DFT results

compound, symmetry, functional, remark, convex hull distance ΔE_hull [meV per atom], calculated density [g/cm^3]
orthorhombic Mo3NdCs3O12, No. 62, r2SCAN, 4f levels left out, 3, 4.43